DFT results

Formula; Space group; Functional; Result
CuHf₃C; #63; r2SCAN meta-GGA; "conventional cell volume 327.8 Å³; number of atoms in the cell 20; volume per atom 16.39 Å³"
SbAsTe₃; #12; r2SCAN+rVV10; "conventional cell volume 629.0 Å³; number of formula units Z 4"
CaYS2; R-3m; r2SCAN meta-GGA; "conventional cell volume (hexagonal axes) 262.4 Å³; number of formula units Z 3"
cubic perovskite CsCaF3; Pm-3m; MACE-MPA-0 (machine-learned potential); conventional cell volume (Z = 1) 97.19 Å³